Simulation summary

| Compound | Symmetry | Functional | Result |
|---|---|---|---|
| InBSF<sub>4</sub> | F-43m, cubic | PBE | unit cell volume 377.6 Å³; number of atoms in the cell 28; volume per atom 13.48 Å³ |
| Ag<sub>2</sub>AuVS<sub>4</sub> | I-42m, tetragonal | r2SCAN | unit cell volume 350.2 Å³; number of formula units Z 2 |
| MgFeIr | Imma, orthorhombic | r2SCAN | unit cell volume (Z = 4) 184.6 Å³ |
| AgIn<sub>2</sub>AlTe<sub>4</sub> | P3m1, trigonal | r2SCAN | unit cell volume (Z = 1) 271.4 Å³ |
| IrCu<sub>2</sub>Al | I4/mmm, tetragonal | WC | unit cell volume 102.4 Å³; number of formula units Z 2 |
| Ce<sub>2</sub>Pt<sub>4</sub>BeSi<sub>3</sub> | P-4m2, tetragonal | r2SCAN | unit cell volume 174.1 Å³; number of atoms in the cell 10 |
| BeCu<sub>2</sub>GeTe<sub>4</sub> | I-42m, tetragonal | r2SCAN+SOC | unit cell volume 411.7 Å³; number of atoms in the cell 16; volume per atom 25.73 Å³ |
| tantalum pentoxide | C2/m, monoclinic | r2SCAN | unit cell volume 244.8 Å³; number of formula units Z 2; volume per atom 17.48 Å³ |
| WSeTe | P6<sub>3</sub>mc, hexagonal | vdW-DF-cx | unit cell volume (Z = 2) 136.4 Å³ |
| wurtzite beryllium sulfide | - | r2SCAN | unit cell volume 58.26 Å³; number of atoms in the cell 4 |
| VWSe<sub>2</sub>Te<sub>2</sub> | P-6m2, hexagonal | rVV10 | unit cell volume (Z = 1) 142.8 Å³; volume per atom 23.80 Å³ |
| Ta<sub>2</sub>NiS<sub>6</sub> | Cc, monoclinic | r2SCAN+rVV10 | unit cell volume (72 atoms) 1405 Å³; volume per atom 19.51 Å³ |
| TiRuSi | Ima2, orthorhombic | r2SCAN | unit cell volume (36 atoms) 507.6 Å³ |
| ordered Cd<sub>0.5</sub>Hg<sub>0.5</sub>S<sub>0.5</sub>Se<sub>0.5</sub> | R3m, rhombohedral | MACE-MPA-0 (machine-learned potential) | unit cell volume (hexagonal axes, 12 atoms) 343.7 Å³ |
| CrWSb<sub>2</sub> | P-3m1, trigonal | PBE | unit cell volume (Z = 1) 83.86 Å³ |
| MgZnSeTe | Cc, monoclinic | PET-OMAD-S (machine-learned potential) | unit cell volume 435.7 Å³; number of formula units Z 4 |
| Mg2Cu3Sb | R-3m | PBEsol | unit cell volume (hexagonal axes, 18 atoms) 290.5 Å³; volume per atom 16.14 Å³ |
| HfWTi<sub>2</sub>Si<sub>4</sub> | Pm, monoclinic | PBE | unit cell volume (8 atoms) 122.0 Å³; volume per atom 15.26 Å³ |
| Cu<sub>8</sub>Ag | Immm, orthorhombic | r2SCAN | unit cell volume 218.5 Å³; number of formula units Z 2 |
| Eu<sub>2</sub>CuS<sub>3</sub> | Pnma, orthorhombic | r2SCAN | unit cell volume 506.9 Å³; number of formula units Z 4; volume per atom 21.12 Å³ |
| Cs<sub>2</sub>BF<sub>3</sub>(BF<sub>4</sub>)<sub>2</sub> | C2, monoclinic | PBEsol | unit cell volume 674.9 Å³; number of atoms in the cell 32; volume per atom 21.09 Å³ |
| Fe<sub>4</sub>Co<sub>3</sub>Ni | P4/mmm, tetragonal | PBEsol | unit cell volume 88.87 Å³; number of formula units Z 1 |
| Al<sub>2</sub>GaPSb<sub>2</sub> | I-4m2, tetragonal | LDA | unit cell volume 301.6 Å³; number of formula units Z 2 |
| Sn<sub>2</sub>(PO<sub>4</sub>)F | P-1, triclinic | r2SCAN+rVV10 | unit cell volume (16 atoms) 253.0 Å³; volume per atom 15.81 Å³ |